DFT results

compound & symmetry & system & theory & remark & result & expt. \\
\hline
PrCdSbO & P4/nmm, No. 129 & - & r2SCAN & - & hole Fröhlich polaron binding energy 31 meV; electron Fröhlich polaron binding energy 48 meV & - \\
Y$_{3}$Cu$_{11}$ & Immm, No. 71 & - & r2SCAN & - & R(450 nm) 57 %; R(550 nm) 56 %; R(633 nm) 61 %; R(650 nm) 63 % & - \\
NaTbO$_{2}$ & I4$_{1}$/amd, No. 141 & - & r2SCAN & - & single-axis rms displacement u$_{rms}$ (Na, 298 K) 0.132 Å; single-axis rms displacement u$_{rms}$ (Tb, 298 K) 0.066 Å; single-axis rms displacement u$_{rms}$ (O, 298 K) 0.079 Å & - \\
AgMg$_{2}$NpO$_{6}$ & R3, No. 146 & - & r2SCAN & - & CBM effective mass 34.00 m0 & - \\
KHICl & Pm & - & HSE06 & - & calculated E$_{g}$^dir 4.99 eV; calculated band gap including spin-orbit coupling 4.73 eV; calculated direct band gap with SOC 4.73 eV & - \\
K2AgVSe4 & Fddd & - & r²SCAN+rVV10 & - & ρ 4.10 g/cm3 & - \\
Ni$_{3}$Al/Ge (100) interface & - & - & r2SCAN & - & interface energy 0.90 J/m² & - \\
Ti3Ru2Pd & P4/mmm & 99Ru Mössbauer spectrum & r2SCAN & - & Ru isomer shift relative to Ru metal 0.05 mm/s; Ru quadrupole coupling constant 0.11 mm/s; V$_{zz}$(Ru) 1.37 ×10²¹ V/m²; EFG asymmetry (Ru) 0.00 & - \\
YTaN2O & Pnma & (100) surface, 11.4 Å film & optPBE-vdW & - & surface ionization potential (IP) 5.70 eV & - \\
InTe2 & P-3m1 & +0.5% biaxial strain in the (10-10) plane & LDA & - & DOS near E$_{F}$ (about ±0.2 eV) 0.533 states/eV per atom; average electron speed at the Fermi level 8.194 10⁵ m/s; E(ε) − E(0) 0.338 meV per atom; mean in-plane stress σ$_{∥}$ (positive = tensile) 0.367 GPa & - \\
In$_{2}$GeSe & I-42d, No. 122 & - & r²SCAN + SOC & The undoped crystal's own electrons and holes change the coefficient by 10 μV/K or more up to 10¹⁸ per cm³ at 300 K, up to 10¹⁹ at 600 K and up to 10²⁰ at 900 K, and the second set's often at heavier doping and lower temperature too. Those values, of which some even have their sign reversed, hang on the gap, and on giving electrons and holes the same relaxation time. r2SCAN usually makes a gap too narrow. HSE06 gives these bands a gap of 0.43 eV & Seebeck coefficient S (undoped, DOS scattering, 300 K) -174 uV/K; Seebeck coefficient S (undoped, DOS scattering, 600 K) -68 uV/K; Seebeck coefficient S (undoped, DOS scattering, 900 K) -44 uV/K & - \\
Al$_{50}$N$_{50}$ glass & - & titanium-for-aluminum substitution (Ti$_{Al}$), mean of the individual site values & HSE06 & this method missed its lab check in oxides; a learned potential made the glass & vertical trap level above the valence band edge for q = +1 → 0 3.46 eV; E$_{C}$ − E$_{t}$, vertical transition +1 → 0 0.08 eV; vertical trap level above the valence band edge for q = 0 → +1 1.61 eV; E$_{C}$ − E$_{t}$, vertical transition 0 → +1 1.91 eV & - \\
C$_{14}$H$_{13}$BrClN$_{3}$O$_{3}$ & P-1, No. 2 & - & r²SCAN+rVV10 & - & average C Bader charge 0.31 e; average H Bader charge 0.20 e; average O Bader charge -1.20 e; average N Bader charge -0.99 e; average Br Bader charge -0.03 e; average Cl Bader charge -0.26 e & - \\
CsRbPtF$_{6}$ & P-31c, No. 163 & - & r2SCAN & - & V$_{zz}$(Cs) 8.21 ×10²¹ V/m²; EFG asymmetry (Cs) 0.00; size of the Cs NMR quadrupolar coupling C$_{Q}$ 0.681 MHz; maximum cesium nuclear quadrupole resonance (NQR) frequency 0.146 MHz; V$_{zz}$(Rb) 4.35 ×10²¹ V/m²; EFG asymmetry (Rb) 0.00 & - \\
Rb$_{2}$Pd(NO$_{2}$)$_{2}$Cl$_{2}$ & Cmce, No. 64 & - & r2SCAN & has imaginary modes & high-frequency dielectric constant 3.25; index of refraction 1.80; double refraction 0.120; reflectance in the transparent region below the gap 0.082; α$_{el}$ 23.0 Å³ per formula unit; max. polar LO freq. 1433 cm^-1 & - \\
Na$_{2}$Zn$_{2}$TeO$_{6}$ & C2/m, No. 12 & - & r2SCAN & - & B$_{0}$ 89 GPa & - \\
PtSnO$_{4}$ & I4$_{1}$md, No. 109 & - & r²SCAN + SOC & The undoped crystal's own electrons and holes change the coefficient by 10 μV/K or more up to 10¹⁸ per cm³ at 900 K, and the second set's often at heavier doping and lower temperature too. Those values hang on the gap, and on giving electrons and holes the same relaxation time. r2SCAN usually makes a gap too narrow. HSE06 gives these bands a gap of 2.63 eV & undoped a-axis Seebeck coefficient at 900 K -635 uV/K; S$_{c}$ (undoped, 900 K) -376 uV/K & - \\
Nb3Al2C & P4132 & - & r2SCAN & - & stiffness matrix element C$_{11}$ 345 GPa; stiffness matrix element C$_{12}$ 127 GPa; stiffness matrix element C$_{44}$ 134 GPa & - \\
rhombohedral bismuth triselenide & R-3m, No. 166 & temperature: 300 K & r²SCAN+rVV10 & - & frequency at 50% cumulative lattice thermal conductivity 27 cm^-1; frequency at 90% cumulative lattice thermal conductivity 98 cm^-1 & - \\
Ag$_{2}$AsPSe$_{4}$ & P1, No. 1 & - & r²SCAN + SOC & - & largest principal value of the undoped σ/τ tensor at 900 K 0.00083 ×10¹⁸ per Ω m s; relaxation-time-normalized conductivity at 900 K (undoped, second-highest principal value) 0.00070 ×10¹⁸ per Ω m s; undoped electrical conductivity over relaxation time along the third principal axis at 900 K 0.00044 ×10¹⁸ per Ω m s & - \\
BiSb$_{3}$S$_{6}$(10-2) surface & P2$_{1}$/m, No. 11 & - & HSE06, as a correction to r²SCAN+rVV10 & about 0.5 eV less on a face of like energy & E$_{vac}$ − E$_{VBM}$ (HSE06) 5.55 eV; surface HSE06 electron affinity 4.28 eV & - \\
LaRh$_{2}$In & P6$_{3}$/mmc, No. 194 & - & r2SCAN & - & N(E$_{F}$) 0.60 per eV per atom & - \\
Cu2C3S3 & P-1 & - & r²SCAN + SOC & The undoped crystal's own electrons and holes change the coefficient by 10 μV/K or more up to 10²¹ per cm³ at 300 K, up to 10²¹ at 600 K and up to 10²¹ at 900 K, and the second set's often at heavier doping and lower temperature too. Those values, of which some even have their sign reversed, hang on the overlap, and on giving electrons and holes the same relaxation time. r2SCAN can close a real gap. HSE06 gives these bands no gap & Seebeck coefficient α at 300 K without doping -21 uV/K; Seebeck coefficient α at 600 K without doping -34 uV/K; Seebeck coefficient α at 900 K without doping -35 uV/K & - \\
CuCoAuSe$_{3}$ & Pca2$_{1}$, No. 29 & - & r²SCAN+rVV10 & - & ρ 8.81 g/cm3; energy relative to competing phases 79 meV per atom; cohesive energy (E$_{coh}$) 3.69 eV/atom; density of states at the Fermi level 0.41 per eV per atom & - \\
GeSi$_{2}$P$_{4}$ & C2, No. 5 & - & r²SCAN+rVV10 & - & ρ 3.10 g/cm3; energy relative to competing phases 48 meV per atom; cohesive energy (E$_{coh}$) 4.08 eV/atom & - \\
Si$_{42.86}$N$_{57.14}$ glass & - & vanadium-for-silicon substitution, mean of the individual site values & HSE06 & this method failed its lab check in oxides; a learned potential made the glass; only 2 of 6 sites gave a value & Hubbard correlation energy U_eff of the center with charge -1 1.57 eV & - \\
SnP15 & P-1 & - & HSE06 & - & calculated band gap including spin-orbit coupling 0.00 eV & - \\
CsLiSO$_{4}$ (caesium lithium sulphate) & Pnma, No. 62 & cesium vacancy (V$_{Cs}$) & r²SCAN with HSE06 band edges & further charges may be stable; The perfect crystal gains by a distortion that a defect or a carrier set off in another calculation, so it is probably unstable at 0 K, and these numbers are for the undistorted form & 0–0 transition energy for electron capture starting from charge state 0 5.42 eV; Franck–Condon shift for electron capture at charge 0 1.62 eV; average phonon energy for electron capture in charge state 0 80 meV; classical energy barrier to non-radiative electron capture by the defect in charge state 0 2.24 eV; luminescence band maximum for radiative capture of an electron by the defect with charge 0 3.80 eV; full width at half maximum of the emission band at 300 K for electron capture at charge 0 0.89 eV & - \\
CsYHgSe$_{3}$ & Cmcm, No. 63 & - & HSE06+D3 & - & calculated band gap 2.41 eV & optical gap = 2.54 eV (orthorhombic, single crystal, (001) face) \\
TiV$_{2}$Ga & Ama2, No. 40 & - & r2SCAN & - & shear modulus 70.9 GPa; modulus of elasticity 179 GPa; Poisson's ratio 0.26; ρ 6.16 g/cm3; bulk modulus 125 GPa; A^U 0.09 & - \\
Y$_{40}$O$_{60}$ glass & - & carbon at an interstitial site (C$_{i}$) & HSE06 & this method failed its lab check; a learned potential made the glass & σ[ε(+4/+3)] over sites, level referenced to the VBM 0.56 eV; σ[ε(+3/+2)] over sites, level referenced to the VBM 0.49 eV; σ[ε(+2/+1)] over sites, level referenced to the VBM 0.39 eV; σ[ε(0/-1)] over sites, level referenced to the VBM 0.25 eV; σ[ε(-1/-2)] over sites, level referenced to the VBM 0.15 eV; σ[ε(-2/-3)] over sites, level referenced to the VBM 0.47 eV & - \\
HoRu2P2 & I4/mmm & - & r2SCAN & - & volume 15.4 A^3/atom & - \\